Simulation summary

monoclinic V2Pd8Cu in No. 12 | r2SCAN meta-GGA | density of states at the Fermi level: 0.75 per eV per atom
orthorhombic BaPtSi2 in No. 63 | r2SCAN meta-GGA | density of states at the Fermi level: 0.50 per eV per atom
triclinic Ni7RhPt2 in No. 2 | r2SCAN meta-GGA | density of states at the Fermi level: 0.92 per eV per atom
rhombohedral InZrSeS in No. 160 | r2SCAN meta-GGA | density of states at the Fermi level: 0.51 per eV per atom
hexagonal La3FeAl3Si2 in No. 189 | r2SCAN meta-GGA | density of states at the Fermi level: 0.32 per eV per atom
rhombohedral Rb3MnSc3Te8 in No. 166 | r²SCAN+rVV10 | density of states at the Fermi level: 0.24 per eV per atom
orthorhombic Fe14ZnGe in No. 65 | r2SCAN meta-GGA | density of states at the Fermi level: 0.47 per eV per atom
CaScZr2N4 in Imma | r2SCAN meta-GGA | density of states at the Fermi level: 0.16 per eV per atom